DFT results

Crystal, Space group, Theory, Result, measured
zirconium(IV) silicate, I4₁/amd, DFT (PBEsol), formation energy from the elements -3.2 eV/atom, formation enthalpy -2033.4 kJ/mol (zircon)
Ga₄Sc₂La₃, C2/m, DFT (r2SCAN), color coordinate L* 78; colour parameter a* -1; b* 3; CIELAB chroma 3, -